Ti6Fe2Co3Ir (space group I4mm), -4.5% biaxial strain in the (110) plane by PBEsol+DMFT -> largest screened d-shell local moment in the paramagnetic phase 0.437 μB, max. d-shell μ_inst 1.691 μB, quasiparticle mass enhancement 1.436